Calculated properties

## SrMg$_{2}$Au$_{4}$Al [R-3m, No. 166]
r2SCAN meta-GGA results
energy above the ground-state hull: 87 meV/atom
cohesive energy (E$_{coh}$): 3.41 eV per atom
total DOS at the Fermi energy: 0.40 per eV per atom
bare Sommerfeld coefficient: 7.52 mJ/(mol K²)
crystal density: 9.54 g cm⁻³
heat of formation with spin-orbit effects included: -0.605 eV per atom